Task: estimate the PBE, with polar phonons by Feynman's polaron result for Be4IBrF6 in Cm.
Answer: phonon-renormalised electron mass (Fröhlich polaron) 0.743 m0

Task: estimate the r²SCAN result for FeTbC2 in Amm2.
Answer: ΔE_f -0.29 eV/atom

Q: What does r²SCAN give for Hg2Sb4O5Br4 in C2/c?
A: The volumetric mass density is 5.47 g/cm³, the energy relative to the most stable decomposition products is 20 meV/atom and the cohesive energy of the solid is 3.09 eV/atom.

Task: estimate the GGA-PBEsol result for ordered In0.25Al0.75P in R3m (remark: without LO-TO splitting).
Answer: highest Γ-point phonon frequency 455 cm⁻¹